With r²SCAN, we obtain for Rb8Ga5H15 (space group Fd-3) a bulk-to-shear modulus ratio of 1.42, a speed of longitudinal sound waves of 2.89 km/s, a transverse elastic wave velocity vt of 1.74 km/s, an average elastic wave velocity vm of 1.92 km/s, a ΘD of 209 K and a minimum phonon thermal conductivity of 0.47 W/mK.
With r²SCAN+rVV10, we obtain for Gd2AsCl2 (space group P-3m1) a Bader volume averaged over Gd sites of 18.0 Å³, a Bader volume averaged over As sites of 31.1 Å³ and a Bader volume averaged over Cl sites of 31.6 Å³.
With r²SCAN with HSE06 band edges, we obtain for C on O's site in SrMgP3O2N5 (space group P21/c) (site 4e at 0.21 0.09 0.13) a N_unpaired (q = +2) of 0.00, a N_unpaired (q = +1) of 1, a N_unpaired (q = 0) of 0.00, a N_unpaired (q = -1) of 1 and a N_unpaired (q = -2) of 0.00.
With r²SCAN, we obtain for TiAgLaO4 (space group P4/nmm) a mean LO phonon frequency ωLO of 55 meV.
With r²SCAN, we obtain for NbCrI6 (space group P-31m) (remark: the magnetic order is undecided) a maximum on-site magnetic moment of 2.97 Bohr magnetons and a saturation magnetization of 0.00 T.
With r²SCAN, we obtain for YInWO6 (space group P42nm) a calculated minimum direct band gap of 2.84 eV and a calculated band gap including spin-orbit coupling of 2.81 eV.
With r²SCAN, we obtain for a L12 RhMn3(111) slab (terminated by RhMn3 over RhMn3) a γ_surf of 1.79 J m-2.
With r²SCAN, we obtain for Ba2InTaO6 (space group Fm-3m) a Frohlich parameter (hole) of 4.1 and a dimensionless Fröhlich coupling strength for conduction electrons of 5.0.
Calculations on Zr3CSb (space group Cmcm) with r²SCAN yield a bulk modulus of 142 GPa.
Calculations on the complex formed by O-site C and an O vacancy (CO–VO) in alpha-quartz SiO2 with HSE (remark: the host may rearrange around C_O–v_O(+4); C_O–v_O(+4) may not be converged; shallow levels aren't counted) yield a highest stable charge state of 4 e.
Calculations on Pt2Mg8Ge (space group Immm) with r²SCAN yield an interband ε2 at 3 eV of 13 and an interband ε2 at 5 eV of 4.1.
Calculations on free carriers (electrons) in TaAg3Se2S2 (space group Cmm2) with r²SCAN+SOC yield a Seebeck coefficient α for a doping density of 1e+18/cm³ at 300 K of -626 μV/K, a Seebeck coefficient α for a doping density of 1e+19/cm³ at 300 K of -429 μV/K, a Seebeck coefficient α for a doping density of 1e+20/cm³ at 300 K of -242 μV/K and a Seebeck coefficient α for a doping density of 1e+21/cm³ at 300 K of -80 μV/K.
Calculations on Tl4Sb2O5 (space group Cm) with r²SCAN shifted to the HSE06 gap yield a calculated absorption onset energy minus bandgap of 0.50 eV, a photon energy at which the direct absorption coefficient reaches 10 μm⁻¹ of 3.22 eV, a direct absorption coefficient at 589 nm of 0.00 per μm and an ideal solar cell efficiency for a 0.5 μm thick absorber with direct absorption only of 4.3 %.
Calculations on Ag5MgSr (space group I-4m2) ((001) in-plane biaxial strain of -0.5%) with r²SCAN yield a lattice parameter a of 7.228 angstrom, a c of 5.506 angstrom, a ρ of 7.519 g cm⁻³, a mean NN distance of 2.836 angstrom, a shortest Mg–neighbor distance in the first coordination shell of 2.753 angstrom and a maximum first-shell bond length around magnesium of 2.959 angstrom.
Calculations on Sn on Bi's site in α-Bi2O3 (space group P21/c) (site 4e at 0.02 0.18 0.36) with r²SCAN with HSE06 band edges yield an ε(+/−) − Ev of 1.99 eV and an Ec − ε(+/−) of 1.38 eV.
With r²SCAN+rVV10, we obtain for SnKAsS5 (space group Pbam) a per-atom electron population of the occupied K(3p) states of 6.0, a centre of gravity of the occupied K 3p states with respect to the top of the valence band of -12.76 eV, a per-atom electron population of the occupied Sn(5s) states of 1.2, a centre of gravity of the occupied Sn 5s states with respect to the top of the valence band of -7.53 eV, a per-atom electron population of the occupied Sn(5p) states of 2.0 and a per-atom electron population of the occupied As(4s) states of 1.7.
Calculations on A15 AuNb3 with B3LYP yield a local spin moment on Nb of 0.18 Bohr magnetons.
Calculations on YPt2B2C (space group I4/mmm) with r²SCAN+SOC yield an average DOS within approximately ±0.2 eV of the Fermi level of 0.337 states/eV per atom.
Calculations on Nb4BaK3O12 (space group Im-3m) with r²SCAN yield an elastic shear modulus of 121 GPa and a tensile modulus of 301 GPa.
With r²SCAN, we obtain for a Mo3ZrO8(11-22) slab (space group P3m1) (remark: perhaps lowered by a distortion) a γ_surf of 1.59 J m-2.
With HSE, we obtain for a neutral V-on-Ge antisite in Ti2VSi2Ge (space group Cmmm) (36-atom cell, from the pure elements) (remark: doubtful: it includes the strain energy of another functional's geometry) a formation energy of 0.65 eV.
With r²SCAN+rVV10, we obtain for AuK2SbCl6 (space group P1) a volume of 29.7 Å^3/atom.
With r²SCAN with HSE06 band edges, we obtain for O-site S (SO) in witherite (BaCO3) (space group Pnma) (Wyckoff site 4c, atomic coordinates 0.09, 0.25, 0.6) (remark: further charges may be stable) a PL band width W(300 K) for electron capture by the +1 state of 0.66 eV.
Calculations on Y3InAlN5 (space group R3m) with r²SCAN yield a reciprocal of the direction-averaged inverse hole effective mass of 0.670 m₀.